{"compound": "Mn3Cu2Te4", "space_group": "I-42m", "method": "r²SCAN+rVV10", "cell volume V (Z = 2) [Å³]": 461.5}
{"compound": "ZrVCSi", "space_group": "P4/mmm", "method": "r2SCAN", "cell volume V [Å³]": 56.22, "number of formula units Z": 1}
{"compound": "CuRbF6", "space_group": "R-3", "method": "PBEsol", "cell volume V (hexagonal axes) [Å³]": 352.7, "number of formula units Z": 3}
{"compound": "SnCuPtSc", "space_group": "F-43m", "method": "PET-OMat-S (machine-learned potential)", "cell volume V (16 atoms) [Å³]": 276.8}
{"compound": "MoTa5", "space_group": "P4/mmm", "method": "SOGGA", "cell volume V (6 atoms) [Å³]": 102.9}
{"compound": "WSnCoO6", "space_group": "P-1", "method": "r²SCAN+U+rVV10", "cell volume V [Å³]": 810.7, "number of formula units Z": 8}
{"compound": "Ti6CN5", "space_group": "R32", "method": "PET-OMat-S (machine-learned potential)", "cell volume V (hexagonal axes) [Å³]": 359.7, "number of formula units Z": 3, "volume per atom [Å³]": 9.993}
{"compound": "Pt3IrSi4", "space_group": "Pm", "method": "MACE-MPA-0 (machine-learned potential)", "cell volume V [Å³]": 120.2, "number of atoms in the cell": 8}
{"compound": "Au3Co2Ti3", "space_group": "P-62m", "method": "r2SCAN", "cell volume V (8 atoms) [Å³]": 119.2}
{"compound": "InPdLaSr", "space_group": "F-43m", "method": "vdW-DF", "cell volume V (Z = 4) [Å³]": 481.4}
{"compound": "trigonal selenium", "method": "PET-OMAD-S+D3(BJ) (machine-learned potential)", "remark": "doubtful: it relaxed to a cell whose proportions differ from the given one's by over 8%", "cell volume V (3 atoms) [Å³]": 67.27}
{"compound": "AlScYN3", "space_group": "C2/m", "method": "PET-OMAD-S (machine-learned potential)", "cell volume V (Z = 4) [Å³]": 274.2, "volume per atom [Å³]": 11.42}
{"compound": "GaSr2Li2NaAs2Te2", "space_group": "P2_1/c", "method": "r²SCAN+rVV10", "cell volume V (Z = 4) [Å³]": 1064}
{"compound": "La2ScTe2S2", "space_group": "I4/mmm", "method": "PBEsol", "cell volume V (Z = 2) [Å³]": 367.9}
{"compound": "metallic lead (Pb)", "space_group": "Fm-3m", "method": "PET-OMat-S (machine-learned potential)", "cell volume V [Å³]": 130.0, "number of atoms in the cell": 4}
{"compound": "BiBaNa", "space_group": "P4/nmm", "method": "vdW-DF3-opt2", "cell volume V (Z = 2) [Å³]": 218.7}
{"compound": "B2 TiZn", "space_group": "Pm-3m", "method": "PBE", "cell volume V [Å³]": 31.13, "number of formula units Z": 1, "volume per atom [Å³]": 15.57}
{"compound": "GaZnAg6", "space_group": "P4/mmm", "method": "PET-MAD-S 1.6 (machine-learned potential)", "cell volume V [Å³]": 134.2, "number of formula units Z": 1}
{"compound": "AlGaAs2", "space_group": "C222", "method": "PET-OMat-S (machine-learned potential)", "cell volume V [Å³]": 568.3, "number of formula units Z": 6, "volume per atom [Å³]": 23.68}
{"compound": "BaS2", "space_group": "I4/mcm", "method": "PBEsol", "cell volume V [Å³]": 319.2, "number of formula units Z": 4}
{"compound": "In2B3N5", "space_group": "R3m", "method": "PET-OMAD-S (machine-learned potential)", "cell volume V (hexagonal axes, Z = 3) [Å³]": 280.6}
{"compound": "Bi5Nb3O15", "space_group": "Pnc2", "method": "HSE06+D3", "cell volume V [Å³]": 635.3, "number of atoms in the cell": 46}
{"compound": "SrSiF6", "space_group": "Fm-3m", "method": "r²SCAN0", "cell volume V (Z = 4) [Å³]": 543.4, "volume per atom [Å³]": 16.98}
{"compound": "Pb2SnSe2Te", "space_group": "Immm", "method": "PBEsol", "cell volume V (12 atoms) [Å³]": 349.3}